DFT results

Formula	Space group	Theory	Result
K₃NaBa₂Sn₂O₈	P1, No. 1	MACE-MPA-0 (machine-learned potential)	unit cell volume 286.2 Å³; number of atoms in the cell 16
MoIn₁₆Al₁₆Sb₃₁	Cmm2, No. 35	r²SCAN+rVV10	volume of the conventional unit cell (Z = 2) 4014 Å³; volume per atom 31.36 Å³
Sr2Mn2OSe2F2	I4/mmm	r²SCAN	volume of the conventional unit cell (Z = 2) 323.5 Å³; volume per atom 17.97 Å³
Lu₂CuO₄	I4/mmm, No. 139	r²SCAN+U	cell volume (14 atoms) 164.4 Å³
Ti3As4	C2/m	r²SCAN+rVV10	unit cell volume (28 atoms) 487.8 Å³; volume per atom 17.42 Å³
K₂In₂As₂O	C2/m, No. 12	SevenNet-l3i5+D3(BJ) (machine-learned potential)	unit-cell volume (Z = 2) 350.0 Å³
chalcopyrite AgGaS₂	-	LDA	unit cell volume 327.6 Å³; number of formula units Z 4
stibnite-type Bi₂S₃	-	r²SCAN+rVV10	cell volume (Z = 4) 501.8 Å³
VNO₅	P4/nmm, No. 129	rev-vdW-DF2	conventional cell volume (14 atoms) 144.8 Å³
SrGa2SnO6	C2/m	HSE	unit cell volume 279.0 Å³; number of formula units Z 2
HfZrTiSiSe8	I-4	AM05	cell volume 530.0 Å³; number of formula units Z 2
LiGaAs	P6₃/mmc, No. 194	PET-OMAD-S (machine-learned potential)	volume of the unit cell 101.0 Å³; number of formula units Z 2; volume per atom 16.84 Å³
Ba₃SrGa₂Sb₂O₁₂	R3m, No. 160	r²SCAN	cell volume (hexagonal axes) 819.6 Å³; number of formula units Z 3
GaBNP	Pmc2₁, No. 26	MACE-MPA-0 (machine-learned potential)	unit cell volume 96.46 Å³; number of atoms in the cell 8; volume per atom 12.06 Å³
BiScSTe₂	R3m, No. 160	r²SCAN+rVV10	unit cell volume (hexagonal axes, 15 atoms) 430.4 Å³
Cs₂CuBr₄	Pnma, No. 62	r²SCAN	unit cell volume 1064 Å³; number of formula units Z 4
Hg₄Te₃Se	P4̄3m, No. 215	Stillinger-Weber (force field)	unit cell volume 258.0 Å³; number of atoms in the cell 8
NiO	R3m, No. 160	r²SCAN	unit cell volume (hexagonal axes, 18 atoms) 198.8 Å³
Li₂SnBr₄Cl₂	I4/mmm, No. 139	AM05	unit cell volume 543.3 Å³; number of atoms in the cell 18; volume per atom 30.18 Å³
Nb	-	GGA-PBEsol	conventional cell volume (2 atoms) 34.91 Å³; volume per atom 17.45 Å³
InLiO	P4/mmm, No. 123	PET-MAD-S 1.6 (machine-learned potential)	volume of the conventional unit cell (Z = 1) 39.64 Å³
CdZn₃S₄	P3m1, No. 156	GGA-PBE	volume of the unit cell 172.5 Å³; number of formula units Z 1; volume per atom 21.56 Å³
TlNpSbO₆	Imma, No. 74	r²SCAN+U	unit cell volume (36 atoms) 612.4 Å³
Ta₂TiSiC₄	P3m1, No. 156	SCAN	unit cell volume (Z = 1) 102.3 Å³; volume per atom 12.78 Å³